Simulation summary

CaMgGe2S6 [C2/c]
functional: r2SCAN meta-GGA
absolute value of eQV_zz/h at the magnesium nucleus: 11.5 MHz
highest pure quadrupole resonance frequency of magnesium: 3.44 MHz
EFG V_zz (Ge): -6.69 ×10²¹ V/m²
EFG asymmetry parameter η at the Ge site: 0.90
absolute value of eQV_zz/h at the germanium nucleus: 31.7 MHz
highest pure quadrupole resonance frequency of germanium: 4.92 MHz

Pb2TeI2 [No. 164]
functional: r2SCAN+rVV10
absolute value of eQV_zz/h at the iodine nucleus: 13.3 MHz
highest pure quadrupole resonance frequency of iodine: 3.99 MHz

HfTiCN [No. 160]
functional: r2SCAN meta-GGA
absolute value of eQV_zz/h at the titanium nucleus: 0.402 MHz
highest pure quadrupole resonance frequency of titanium: 0.086 MHz
EFG V_zz (C): 0.07 ×10²¹ V/m²
EFG asymmetry parameter η at the C site: 0.00
EFG V_zz (N): -0.30 ×10²¹ V/m²
EFG asymmetry parameter η at the N site: 0.00

V2RuRh9 [P4/mmm]
functional: r2SCAN meta-GGA
absolute value of eQV_zz/h at the ruthenium nucleus: 10.9 MHz
highest pure quadrupole resonance frequency of ruthenium: 3.27 MHz

Cu2Au2Ge [C2/m]
functional: r2SCAN meta-GGA
absolute value of eQV_zz/h at the germanium nucleus: 23.5 MHz
highest pure quadrupole resonance frequency of germanium: 3.85 MHz

C32H26N2O2S4 [P-1]
functional: r2SCAN+rVV10
absolute value of eQV_zz/h at the nitrogen nucleus: 3.01 MHz
highest pure quadrupole resonance frequency of nitrogen: 2.36 MHz

Sr2Rh4GaAs3 [No. 115]
functional: r2SCAN meta-GGA
absolute value of eQV_zz/h at the gallium nucleus: 15.4 MHz
highest pure quadrupole resonance frequency of gallium: 7.68 MHz

TlCdZrF7 [No. 63]
functional: r2SCAN meta-GGA
absolute value of eQV_zz/h at the zirconium nucleus: 9.98 MHz
highest pure quadrupole resonance frequency of zirconium: 2.91 MHz